Calculated properties

* BaPdAs [No. 187], (112̄0) surface plane, thickness t = 8.6 Å: PBEsol+DMFT Sommerfeld coefficient γ 4.407 mJ/(mol K²)
* Ta₂NiSi₂ [No. 12]: PBEsol+DMFT Sommerfeld coefficient γ 1.765 mJ/(mol K²)